Calculations on a palladium dopant on a germanium site in L12 Ni3Ge (1 of 8 replaced) with r2SCAN+rVV10 yield a substitution energy of 2.0 eV. Calculations on TiRu2Si (P4/mmm, #123) with r²SCAN yield a mean Bader basin volume (Ru) of 16.5 Å³, a mean Bader basin volume (Ti) of 8.4 Å³ and a mean Bader basin volume (Si) of 11.6 Å³. Calculations on MnBa2Se2F2 (P-4m2, #115) with r²SCAN yield an electron density of states mass of 0.92 m_e, an effective density of conduction states at 300 K of 2.2e+19 per cm³, a distance to the next conduction band of its spin of 0.31 eV, a hole mass of 3.5 m_e, a hole density of states mass of 5.4 m_e and an effective density of valence states at 300 K of 3.2e+20 per cm³. Calculations on Ba3P4 (Fdd2) with r2SCAN+rVV10 and r2SCAN yield an electron Frohlich coupling of 1.27, an electron polaron binding of 30 meV, an electron polaron mass of 0.99 m_e, a hole Frohlich coupling of 1.31, a hole polaron binding of 30 meV and a hole polaron mass of 1.1 m_e.